Computed values

| Compound | Symmetry | Functional | Result |
|---|---|---|---|
| Al3FeYb2 | R-3m | r²SCAN | resistivity times mean free path along worst axis 18.5 ×10⁻¹⁶ Ω m²; spin polarisation of current 60 % |
| ordered LaMg0.5Zn1.5 | P-3m1 | r²SCAN | resistivity times mean free path along worst axis 27.5 ×10⁻¹⁶ Ω m² |
| GaLa4NTe | Cmcm | r2SCAN+rVV10 | resistivity times mean free path along worst axis 49.5 ×10⁻¹⁶ Ω m²; spin polarisation of current -10 % |
| Sr2Pd2Al | C2/c | r²SCAN | resistivity times mean free path along worst axis 60.2 ×10⁻¹⁶ Ω m² |
| La4BaSe6 | Cmcm | r2SCAN+rVV10 | resistivity times mean free path along worst axis 643 ×10⁻¹⁶ Ω m² |
| MgZn2Ga | P4/mmm | r²SCAN | resistivity times mean free path along worst axis 7.65 ×10⁻¹⁶ Ω m² |
| Bi2InPd9 | P4/mmm | r²SCAN | resistivity times mean free path along worst axis 45.5 ×10⁻¹⁶ Ω m² |
| VBaTe3 | Cmc21 | r2SCAN+rVV10 | resistivity times mean free path along worst axis 137 ×10⁻¹⁶ Ω m²; spin polarisation of current 8 % |